DFT results

Calculations on Cu3SbTe4 [I-42m, No. 121] with r2SCAN+rVV10 yield a total magnetic moment of 0.00 μB per formula unit.
With rev-vdW-DF2, we obtain for In3SnPS3 [P3m1, No. 156] a magnetic moment of 0.00 μB per formula unit.
With r2SCAN+rVV10, we obtain for Cu3ICl2 [I-4m2] a magnetic moment of 0.00 μB per formula unit.
With r2SCAN+rVV10, we obtain for La8Ir3AsTe4 [R-3m] a total spin moment of 0.66 μB/formula unit.